Simulation summary

Within r²SCAN shifted to the HSE06 gap, Dy2Se3 [Pnma, orthorhombic] is found to have an index of refraction along a at a wavelength of 589 nm of 3.25, an index of refraction for b-polarized light (589 nm) of 3.19 and a n_c(589 nm) of 3.34.
MgGa2Te4 [I-4, tetragonal] was studied in r²SCAN shifted to the HSE06 gap with spin–orbit coupling, where its n_o(589 nm) equals 3.26 and its n_c(589 nm) equals 3.32.
Within r²SCAN+rVV10 shifted to the HSE06 gap, C12H14N4O5 [P-1, triclinic] is found to have an index of refraction along a at a wavelength of 589 nm of 1.53, a refractive index n at 47° from [010] (λ = 589 nm) of 1.88 and a n (λ = 589 nm, E at 37° to c) of 2.10.
Within r²SCAN shifted to the HSE06 gap, BaGeF6 [R-3, rhombohedral] is found to have a n_o(589 nm) of 1.49 and a n_c(589 nm) of 1.51.
Within r²SCAN shifted to the HSE06 gap, RbCuCdF6 [Imma, orthorhombic] is found to have an index of refraction along a at a wavelength of 589 nm of 1.64, an index of refraction for b-polarized light (589 nm) of 1.71 and a n_c(589 nm) of 1.68.
KNa3Au2P2 [Pm] was studied in r²SCAN shifted to the HSE06 gap, where its index of refraction for b-polarized light (589 nm) equals 3.06, its n (λ = 589 nm, E at 34° to c) equals 2.73 and its RI at 589 nm (vibration direction 48° from a) equals 3.73.
CeTh2N4 [Pbam] was studied in r²SCAN shifted to the HSE06 gap, where its index of refraction along a at a wavelength of 589 nm equals 3.21, its index of refraction for b-polarized light (589 nm) equals 3.09 and its n_c(589 nm) equals 3.10.
C10H10Cl4I2N2O2U [C2/m, monoclinic] was studied in r²SCAN+rVV10 shifted to the HSE06 gap, where its RI at 589 nm (vibration direction 43° from a) equals 1.68, its index of refraction for b-polarized light (589 nm) equals 1.86 and its n (λ = 589 nm, E at 30° to c) equals 2.05.
Within r²SCAN shifted to the HSE06 gap, Rb4Ac3InO8 [R-3m] is found to have a n_o(589 nm) of 1.95 and a n_c(589 nm) of 1.86.
Within r²SCAN+rVV10 shifted to the HSE06 gap, Tl2SrUS4 [P2/m, monoclinic] is found to have a RI at 589 nm (vibration direction 38° from a) of 2.45, a n (λ = 589 nm, E at 20° to c) of 2.55 and an index of refraction for b-polarized light (589 nm) of 2.57.
NaSrVS4 [P21/m, monoclinic] was studied in r²SCAN shifted to the HSE06 gap, where its RI at 589 nm (vibration direction 18° from a) equals 2.68, its index of refraction for b-polarized light (589 nm) equals 2.77 and its n (λ = 589 nm, E at 37° to c) equals 2.82.
Within r²SCAN+U+rVV10 shifted to the HSE06 gap, TlNpVCl6 [P-31c, trigonal] is found to have a n_o(589 nm) of 1.82 and a n_c(589 nm) of 1.79.
Within r²SCAN+rVV10 shifted to the HSE06 gap, C10H12N2O4S [P-1] is found to have a RI at 589 nm (vibration direction 30° from a) of 1.58, a refractive index n at 30° from [010] (λ = 589 nm) of 1.93 and a n (λ = 589 nm, E at 20° to c) of 2.06.
Within r²SCAN+rVV10 shifted to the HSE06 gap, C3H9N9O2 [P21, monoclinic] is found to have a RI at 589 nm (vibration direction 16° from a) of 1.52, an index of refraction for b-polarized light (589 nm) of 1.88 and a n (λ = 589 nm, E at 19° to c) of 1.92.
Within r²SCAN shifted to the HSE06 gap, Sr3SeO6 [Cc, monoclinic] is found to have a n (λ = 589 nm, E at 33° to c) of 1.88, an index of refraction for b-polarized light (589 nm) of 1.89 and a RI at 589 nm (vibration direction 51° from a) of 1.89.
C2H10N2O12S4Zn3 [C2/c, monoclinic] was studied in r²SCAN+rVV10 shifted to the HSE06 gap, where its n(589 nm) nearly ⊥ bc equals 1.68, its n (λ = 589 nm, E at 10° to c) equals 1.71 and its index of refraction for b-polarized light (589 nm) equals 1.71.